First-principles data

Calculations on monoclinic AlTlS$_{2}$ (space group C2/c, monoclinic) with r²SCAN+rVV10 yield an energy above the convex hull of 0.0 meV atom⁻¹, an atomisation energy per atom of 4.11 eV atom⁻¹, a mass density of 5.00 g/cm^3 and an energy of formation including the spin-orbit interaction of -1.003 eV atom⁻¹.
Calculations on C4H18B12 (space group C2/c) with r²SCAN+rVV10 yield an energy above the convex hull of 48 meV atom⁻¹, an atomisation energy per atom of 4.49 eV atom⁻¹ and a mass density of 1.14 g/cm^3.